We ran MS-PBEl on hexagonal Zr2TiN (P6_3/mmc) and found that its volume of the unit cell is 135.0 Å³ and its number of formula units Z is 2.
We ran MACE-MPA-0 (machine-learned potential) on monoclinic Sc3NiSi3 (C2/m) and found that its volume of the unit cell is 468.4 Å³ and its number of atoms in the cell is 28.
We ran GFN1-xTB (tight binding) on trigonal Al3P2As (P3m1) and found that its volume of the unit cell is 128.7 Å³ and its number of formula units Z is 1.
We ran DFT-PBEsol on cubic titanium (Im-3m) and found that its volume of the unit cell is 32.94 Å³ and its number of atoms in the cell is 2.
We ran optPBE-vdW on orthorhombic Ba3Al2GeSi (Imm2) and found that its volume of the unit cell is 447.6 Å³ and its number of formula units Z is 2.
When rhombohedral Mg4ZnSe5 (R-3m) is calculated with AM05, the volume of the unit cell (hexagonal axes) is 598.0 Å³ and the number of formula units Z is 3.
When tetragonal MnPt7 (I4/mmm) is calculated with PET-OMat-S (machine-learned potential), the volume of the unit cell is 246.2 Å³, the number of formula units Z is 2 and the volume per atom is 15.39 Å³.
When tetragonal ZrNb2Ga2 (P4/mbm) is calculated with DFT-r2SCAN, the volume of the unit cell is 176.4 Å³ and the number of formula units Z is 2.
When monoclinic TbYO2(OH)2 (Pm) is calculated with DFT-r2SCAN, the volume of the unit cell (Z = 1) is 88.96 Å³.
When nickel is calculated with DFT-PBE, the volume of the unit cell (4 atoms) is 43.53 Å³.
When trigonal YAgOTe (P3m1) is calculated with r2SCAN+D3(BJ)-ATM, the volume of the unit cell (4 atoms) is 91.75 Å³.
When orthorhombic RbKBr2F2 (Cmcm) is calculated with DFT-r2SCAN, the volume of the unit cell (24 atoms) is 609.1 Å³.
When triclinic AgIn (P-1) is calculated with PBEsol+D3(BJ) (remark: doubtful: it relaxed to a cell whose proportions differ from the given one's by over 8%), the volume of the unit cell (Z = 2) is 77.12 Å³.
We ran DFT-r2SCAN on trigonal Sc3Au2Zn (P-3m1) and found that its volume of the unit cell is 229.4 Å³ and its number of formula units Z is 2.
We ran MACE-MPA-0 (machine-learned potential) on orthorhombic ZrPtGa2 (Pnma) and found that its volume of the unit cell (16 atoms) is 271.2 Å³ and its volume per atom is 16.95 Å³.
When cubic NaMoF6 (Fm-3m) is calculated with PET-OMat-S (machine-learned potential), the volume of the unit cell is 607.3 Å³ and the number of formula units Z is 4.
When monoclinic U2(PO4)3 (Cc) is calculated with r2SCAN+U, the volume of the unit cell (68 atoms) is 1182 Å³.
When CoCuBC (Amm2) is calculated with PET-OMat-S (machine-learned potential), the volume of the unit cell is 66.54 Å³, the number of formula units Z is 2 and the volume per atom is 8.318 Å³.
We ran DFT-r2SCAN on Y4H5 (P-42m) and found that its volume of the unit cell is 140.8 Å³ and its number of atoms in the cell is 9.
We ran DFT-r2SCAN on cubic HfFeIr2 (Fm-3m) and found that its volume of the unit cell (Z = 4) is 248.3 Å³.
We ran PBE+U on Cs2LiNi3F12 (C2/m) and found that its volume of the unit cell is 530.3 Å³ and its number of atoms in the cell is 36.
When tetragonal indium arsenate (I-4) is calculated with DFT-r2SCAN, the volume of the unit cell is 226.2 Å³ and the number of formula units Z is 2.
When hexagonal BaMgCO3F2 (P6_3/m) is calculated with SevenNet-0 (machine-learned potential), the volume of the unit cell is 211.1 Å³ and the number of atoms in the cell is 16.
When CaPd2PAs (I4mm) is calculated with MACE-MPA-0 (machine-learned potential), the volume of the unit cell is 181.8 Å³ and the number of formula units Z is 2.
We ran r2SCAN+rVV10 on monoclinic PTeSe3 (P2_1/m) and found that its volume of the unit cell is 262.2 Å³, its number of atoms in the cell is 10 and its volume per atom is 26.22 Å³.
We ran DFT-r2SCAN on tetragonal La2MnIrN4 (I4/mmm) and found that its volume of the unit cell is 220.3 Å³, its number of formula units Z is 2 and its volume per atom is 13.77 Å³.
We ran DFT-PBE on WMoN2 (P-3m1) and found that its volume of the unit cell is 40.66 Å³ and its number of formula units Z is 1.
When tetragonal BaCu2Bi2 (P4/nmm) is calculated with DFT-PBEsol, the volume of the unit cell (Z = 2) is 246.9 Å³.
When TiMoCN (R3m) is calculated with SCAN, the volume of the unit cell (hexagonal axes) is 119.8 Å³, the number of atoms in the cell is 12 and the volume per atom is 9.980 Å³.
We ran DFT (LDA) on SnC2Si5 (Cm) and found that its volume of the unit cell is 234.7 Å³, its number of formula units Z is 2 and its volume per atom is 14.67 Å³.
When tetragonal zirconium oxysulfide is calculated with DFT-HSE06, the volume of the unit cell (6 atoms) is 81.36 Å³.
We ran SevenNet-l3i5 (machine-learned potential) on trigonal La2YAlO6 (P3m1) and found that its volume of the unit cell is 144.7 Å³ and its number of formula units Z is 1.